Computed values

In2Zr3Te6 (C2/m) by r2SCAN+rVV10 → crystal density 6.23 g/cm3, energy relative to competing phases 54 meV per atom, atomization energy per atom 4.29 eV atom⁻¹, DOS(EF) 0.45 per eV per atom
rhombohedral Zr2Hf2C3N (R-3m, No. 166) by DFT (r2SCAN) → crystal density 9.745 g/cm3, average nearest-neighbor distance ⟨dNN⟩ 2.289 Å, cell length a 3.287 Å, c 32.20 Å, mean Hf-site bond distance (CN = 6) 2.295 Å
rhombohedral NbPt (R-3m, No. 166) by DFT (r2SCAN) → crystal density 14.60 g/cm3, average nearest-neighbor distance ⟨dNN⟩ 2.840 Å, cell length a 2.840 Å, c 14.07 Å, min. NN distance for Pt 2.840 Å
tetragonal Cu2S, spin-paired calculation by r2SCAN+rVV10 → crystal density 6.14 g/cm3, atomization energy per atom 3.98 eV atom⁻¹ [measured: Cu2S (phase not stated): cohesive energy 3.55 eV per atom (heats of formation); Cu2S (tetragonal, P41212): density 5.93 g/cm³ (quenched high-pressure form, specific gravity)]
amorphous silicon yttrium titanium oxide (Y/(Si+Y+Ti) = 0.26, Ti/(Si+Y+Ti) = 0.07) by a learned potential → density (d) 3.026 g/cm3, total atomic number density 69.563 atoms/nm³, ⟨CN_cation⟩ 4.663
orthorhombic CuGeO3 (Pmmn, No. 59) by r2SCAN+U+rVV10 → crystal density 4.85 g/cm3, energy relative to competing phases 71 meV per atom [measured: CuGeO3 (Pmma): density 5.1 g/cm³ (300 K)]
trigonal BaLa2O4 (P3m1, No. 156) by r2SCAN+rVV10 → crystal density 6.46 g/cm3, energy relative to competing phases 37 meV per atom, atomization energy per atom 6.61 eV atom⁻¹
KRuO3 (Pm-3m) by r2SCAN+U → crystal density 5.31 g/cm3, energy relative to competing phases 65 meV per atom
monoclinic K42Ag10MnTe27 (C2, No. 5) by DFT (r2SCAN) → crystal density 3.01 g/cm3, energy relative to competing phases 81 meV per atom, atomization energy per atom 2.58 eV atom⁻¹
Cs2MgZnAs2 (P-4m2) by r2SCAN+rVV10 → crystal density 4.87 g/cm3, energy relative to competing phases 9 meV per atom, atomization energy per atom 2.57 eV atom⁻¹
amorphous Ta71Hf21Nb8 oxide by r2SCAN+rVV10 (remark: a learned potential made the glass) → mass per unit volume 7.692 g/cm3, Young's modulus 95.355 GPa, ⟨CN_cation⟩ 5.804, mean bond length 1.993 Å, formation energy per atom (E_form) -3.132 eV atom⁻¹
orthorhombic CaHfS3 (Pnma, No. 62) by DFT (r2SCAN) → crystal density 4.78 g/cm3, energy relative to competing phases 30 meV per atom, atomization energy per atom 5.50 eV atom⁻¹
a-Te-Sb-Se (29 at.% Sb and 8 at.% Se, balance Te) by r2SCAN+rVV10 (remark: a learned potential made the glass) → mass per unit volume 5.777 g/cm3, Young's modulus 20.254 GPa, average number of nearest neighbors per atom 2.567, mean bond length 2.864 Å, formation energy per atom (E_form) 0.008 eV atom⁻¹
orthorhombic GeS (Pnma) by r2SCAN+rVV10 → crystal density 4.12 g/cm3, atomization energy per atom 3.85 eV atom⁻¹ [measured: density 4.24 g/cm³ (orthorhombic, single crystal, calculated from X-ray cell), cohesive energy 715 kJ/mol (heats of formation)]
LuZrHgIn5 (P4/mmm) by DFT (r2SCAN) → crystal density 9.48 g/cm3, energy relative to competing phases 19 meV per atom, atomization energy per atom 3.15 eV atom⁻¹, DOS(EF) 0.48 per eV per atom
monoclinic Si6C6H7 (Cm, No. 8) by DFT (r2SCAN) → crystal density 1.95 g/cm3, energy relative to competing phases 52 meV per atom, atomization energy per atom 4.94 eV atom⁻¹
monoclinic Mg2AgZnHg2 (C2/m, No. 12) by DFT (r2SCAN) → crystal density 8.670 g/cm3, average nearest-neighbor distance ⟨dNN⟩ 2.818 Å, cell length a 9.123 Å, lattice parameter b 5.859 Å, c 5.369 Å, conventional-cell β 123.7 deg
orthorhombic SmMnSi2 (Cmcm, No. 63) by DFT (r2SCAN) → crystal density 6.03 g/cm3, energy relative to competing phases -10 meV per atom, DOS(EF) 0.29 per eV per atom
rhombohedral Mg2HfGeSe6 (R3, No. 146) by DFT (r2SCAN) → crystal density 5.467 g/cm3, average nearest-neighbor distance ⟨dNN⟩ 2.610 Å, cell length a 6.683 Å, c 18.22 Å, mean Hf-site bond distance (CN = 6) 2.656 Å
trigonal ZrGeSiO6 (P312, No. 149) by DFT (r2SCAN) → crystal density 5.35 g/cm3, energy relative to competing phases 96 meV per atom, atomization energy per atom 6.27 eV atom⁻¹
trigonal La3Bi2Se (P-3m1, No. 164) by r2SCAN+rVV10 → crystal density 7.55 g/cm3, energy relative to competing phases 16 meV per atom, atomization energy per atom 5.03 eV atom⁻¹, DOS(EF) 0.36 per eV per atom
Li2SrSnO4 (I-42m) by r2SCAN+rVV10 → crystal density 4.72 g/cm3, energy relative to competing phases 58 meV per atom, atomization energy per atom 4.81 eV atom⁻¹
SrNiO2 (Pmmn) by r2SCAN+U → crystal density 5.63 g/cm3, energy relative to competing phases 58 meV per atom
amorphous tantalum niobium bismuth germanium oxide (Nb/(Ta+Nb+Bi+Ge) = 0.17, Bi/(Ta+Nb+Bi+Ge) = 0.11, Ge/(Ta+Nb+Bi+Ge) = 0.11) by r2SCAN+rVV10 (remark: a learned potential made the glass) → mass per unit volume 6.692 g/cm3, Young's modulus 85.717 GPa, ⟨CN_cation⟩ 5.461, mean bond length 1.983 Å, formation energy per atom (E_form) -2.735 eV atom⁻¹